When Au2 Mn1 Pd3 in Cmmm is calculated with r²SCAN, the formation energy relative to the convex hull is 18 meV/atom, the atomization energy per atom is 4.03 eV per atom, the DOS at EF is 0.26 per eV per atom, the γ_bare is 3.60 mJ/(mol K²), the crystal density is 13.51 g/cm3 and the formation energy with SOC is -0.301 eV per atom. When Ca2IrPdAl4 in Amm2 is calculated with r²SCAN, the formation energy relative to the convex hull is 28 meV/atom, the atomization energy per atom is 4.45 eV per atom, the DOS at EF is 0.43 per eV per atom, the γ_bare is 8.16 mJ/(mol K²), the crystal density is 5.04 g/cm3 and the formation energy with SOC is -0.728 eV per atom. When Al3 Ba1 Rh2 in Cmcm is calculated with r²SCAN, the formation energy relative to the convex hull is 67 meV/atom, the atomization energy per atom is 4.75 eV per atom, the DOS at EF is 0.43 per eV per atom, the γ_bare is 6.12 mJ/(mol K²) and the crystal density is 5.97 g/cm3. When Al1 C2 Hf4 P1 in P-6m2 is calculated with r²SCAN, the formation energy relative to the convex hull is 62 meV/atom, the atomization energy per atom is 6.94 eV per atom, the DOS at EF is 0.37 per eV per atom, the γ_bare is 6.96 mJ/(mol K²), the crystal density is 10.4 g/cm3 and the formation energy with SOC is -0.984 eV per atom. When La1 Ni1 Os1 in Imma is calculated with r²SCAN, the formation energy relative to the convex hull is 0.0 meV/atom, the atomization energy per atom is 5.77 eV per atom, the DOS at EF is 0.66 per eV per atom, the γ_bare is 4.65 mJ/(mol K²), the crystal density is 12 g/cm3 and the formation energy with SOC is -0.200 eV per atom. When Au1 Rh2 Te4 in C2/m is calculated with r²SCAN, the formation energy relative to the convex hull is 110 meV/atom, the atomization energy per atom is 3.63 eV per atom, the DOS at EF is 0.36 per eV per atom, the γ_bare is 5.95 mJ/(mol K²), the crystal density is 8.91 g/cm3 and the formation energy with SOC is -0.284 eV per atom. We ran r²SCAN on Ac2 Ga1 Si1 in P21/m and found that its formation energy relative to the convex hull is 5 meV/atom, its atomization energy per atom is 4.31 eV per atom, its DOS at EF is 0.44 per eV per atom, its γ_bare is 4.12 mJ/(mol K²), its crystal density is 7.65 g/cm3 and its formation energy with SOC is -0.672 eV per atom. We ran r²SCAN on Au2 Rh1 Zn6 in C2/m and found that its formation energy relative to the convex hull is 6 meV/atom, its atomization energy per atom is 2.63 eV per atom, its DOS at EF is 0.23 per eV per atom, its γ_bare is 4.95 mJ/(mol K²), its crystal density is 11.31 g/cm3 and its formation energy with SOC is -0.290 eV per atom. When La2 Pd2 Te1 in P4/mbm is calculated with r²SCAN+rVV10, the formation energy relative to the convex hull is 99 meV/atom, the atomization energy per atom is 5.12 eV per atom, the DOS at EF is 0.31 per eV per atom, the γ_bare is 3.65 mJ/(mol K²), the crystal density is 8.34 g/cm3 and the formation energy with SOC is -1.140 eV per atom. We ran r²SCAN on Al2 Au2 Ca1 in I4/mmm and found that its formation energy relative to the convex hull is 0.0 meV/atom, its atomization energy per atom is 3.91 eV per atom, its DOS at EF is 0.46 per eV per atom, its γ_bare is 5.45 mJ/(mol K²), its crystal density is 8.00 g/cm3 and its formation energy with SOC is -0.721 eV per atom. When Dy1 Ir1 Si1 in Pnma is calculated with r²SCAN (remark: 4f levels left out), the formation energy relative to the convex hull is 0.0 meV/atom, the DOS at EF is 0.34 per eV per atom, the γ_bare is 2.43 mJ/(mol K²), the crystal density is 11.92 g/cm3 and the formation energy with SOC is -1.160 eV per atom. When Ca1 Cu1 Rh1 Sr1 in Amm2 is calculated with r²SCAN, the formation energy relative to the convex hull is 69 meV/atom, the atomization energy per atom is 3.51 eV per atom, the DOS at EF is 0.36 per eV per atom, the γ_bare is 3.44 mJ/(mol K²) and the crystal density is 4.93 g/cm3.